Simulation summary

crystal, symmetry, theory, result
AlGa, #123, DFT-r2SCAN, volume of the conventional unit cell 32.98 Å³; number of atoms in the cell 2; volume per atom 16.49 Å³
TiVPd8, P4/m, MACE-MPA-0 (machine-learned potential), volume of the conventional unit cell 151.0 Å³; number of atoms in the cell 10; volume per atom 15.10 Å³
In2STe, #8, DFT-PBEsol, volume of the conventional unit cell 443.4 Å³; number of formula units Z 4; volume per atom 27.71 Å³
BaHgIn3, #107, r2SCAN+rVV10, volume of the conventional unit cell 287.7 Å³; number of atoms in the cell 10
LaYAuSi3, Fmmm, DFT-r2SCAN, volume of the conventional unit cell (48 atoms) 1017 Å³
S3Sn2Te3Zr, #156, r2SCAN+rVV10, volume of the conventional unit cell 247.6 Å³; number of atoms in the cell 9
Ca3Co4Sn4, #217, DFT-r2SCAN, volume of the conventional unit cell 459.6 Å³; number of formula units Z 2; volume per atom 20.89 Å³
Fe2TaTi5, #115, DFT-r2SCAN, volume of the conventional unit cell 119.2 Å³; number of formula units Z 1